First-principles data

KCaPSe4 (P21/m) by r²SCAN+rVV10 => volume of the conventional unit cell 389.2 Å³, number of atoms in the cell 14
rhombohedral RbKBr2 (R-3m) by r²SCAN+rVV10 => volume of the conventional unit cell (hexagonal axes, 12 atoms) 449.6 Å³, volume per atom 37.47 Å³
orthorhombic In2SnO5 (Pnnm) by DFT (r2SCAN) => volume of the conventional unit cell 524.2 Å³, number of formula units Z 4
WC-type VN by DFT (r2SCAN) => volume of the conventional unit cell 16.97 Å³, number of atoms in the cell 2, volume per atom 8.484 Å³